DFT results

## CaGa3Ge [No. 8]
PET-OMat-S (machine-learned potential) results
unit cell volume: 214.9 Å³
number of atoms in the cell: 10
volume per atom: 21.49 Å³